Within r2SCAN+rVV10, Cs4USe5 (space group I4) is found to have a vibrational entropy at 50 K of 123 J/(mol K), a vibrational entropy at 100 K of 250 J/(mol K), a vibrational entropy at 200 K of 407 J/(mol K), a vibrational entropy at 298 K of 503 J/(mol K), a vibrational entropy at 600 K of 676 J/(mol K) and a vibrational entropy at 1000 K of 803 J/(mol K). CaNi6As4 (space group P-6m2) was studied in DFT (r2SCAN), where its hull distance equals 61 meV per atom, its E_coh equals 4.21 eV/atom, its DOS at the Fermi level equals 0.51 per eV per atom, its bare electronic specific heat coefficient γ equals 13.2 mJ/(mol K²) and its calculated density equals 7.64 g/cm³. Within DFT (r2SCAN), Ni2Ta9S6 (space group P-62m) is found to have a hull distance of 0.0 meV per atom, an E_coh of 6.65 eV/atom, a DOS at the Fermi level of 0.33 per eV per atom, a bare electronic specific heat coefficient γ of 13.3 mJ/(mol K²), a calculated density of 10.66 g/cm³ and a heat of formation with spin-orbit effects included of -0.844 eV/atom. Y6CSe5 (space group C2/m) was studied in DFT (r2SCAN), where its hull distance equals 0.0 meV per atom, its E_coh equals 5.60 eV/atom, its DOS at the Fermi level equals 0.40 per eV per atom, its bare electronic specific heat coefficient γ equals 11.4 mJ/(mol K²) and its calculated density equals 5.70 g/cm³. Within DFT (r2SCAN), Nb2Zn3Ga (space group R-3m) is found to have a hull distance of 3 meV per atom, an E_coh of 3.66 eV/atom, a DOS at the Fermi level of 0.48 per eV per atom, a bare electronic specific heat coefficient γ of 6.72 mJ/(mol K²) and a calculated density of 8.41 g/cm³. Within DFT (r2SCAN), Sc2Nb3Si4 (space group Pnma) is found to have a hull distance of 0.0 meV per atom, an E_coh of 5.98 eV/atom, a DOS at the Fermi level of 0.33 per eV per atom, a bare electronic specific heat coefficient γ of 6.93 mJ/(mol K²) and a calculated density of 5.28 g/cm³. Within PBEsol+DMFT, Ti2TeSe (space group P-6m2) is found to have an electronic specific heat coefficient of 8.956 mJ/(mol K²). Within PET-OMAD-S (machine-learned potential), B2PBi (space group R3m) is found to have a third-law entropy at 298.15 K of 77.20 J/(mol K).